Calculated properties

Ca1 Co1 P2 Rh1 (space group I-4m2), shear strain of +3% between the [110] and [001] directions by DFT-r2SCAN → lowest optical phonon frequency at Γ (imaginary shown as negative) 146.0 cm⁻¹